First-principles data

Compound; Symmetry; System; Method; Remark; Result
monoclinic PdAu2Sn4; C2/m, No. 12; (010)-oriented surface, 8.3 Å thin film; HSE12s; doubtful: it includes the strain energy of another functional's geometry; surface energy σ 0.8 J/m^2
chalcopyrite AgInTe2; -; uniaxially strained by +1.5% along [110]; r²SCAN; -; frequency of the lowest Γ-point optical mode (negative values denote imaginary frequencies) 29.01 cm^-1
monoclinic Sr2ThZrN4; P2/m, No. 10; -; HSE; -; calculated bandgap energy 1.0 eV
orthorhombic Cu2SiSe3; Imm2, No. 44; -; r²SCAN; -; "lightness in the CIE L*a*b* color space 62; redness (a*) -3; b* coordinate in CIELAB colour space -1; CIELAB chroma C* 3"
tetragonal HfIrRhSn; I-4m2, No. 119; -; GGA-PBEsol; doubtful: the average over energy may be far from the value at the Fermi level itself, and can even change the other way; DOS within ~0.4 eV of EF 0.428 states/eV per atom
monoclinic Tl2CdNpCl8; P2/m, No. 10; -; r²SCAN+rVV10 shifted to the HSE06 gap; -; "calculated onset–gap separation (E_onset − E_gap) 0.08 eV; photon energy at which the direct absorption coefficient reaches 10 μm⁻¹ 4.25 eV; direct absorption coefficient at 589 nm 0.00 per μm; theoretical maximum power conversion efficiency of a 0.5 μm thick solar cell from direct absorption 6.7 %"
NbMoS3Se; Cm; sheet, 1 layer; TM; doubtful: it includes the strain energy of another functional's geometry; E_form -1.0 eV/atom
cubic V6CoAu; Pm-3, No. 200; -; r²SCAN; -; "bare intraband plasma frequency ħω_p 2.47 eV; lowest unscreened intraband plasma energy over electric-field directions 2.35 eV; first (lowest) plasmon energy 11.43 eV; quasi-static Q_LSPR (−ε1/ε2) at 633 nm 0.32; solar absorptance at zero transmittance 33 %; daylight transmittance of a 10 nm film 13 %"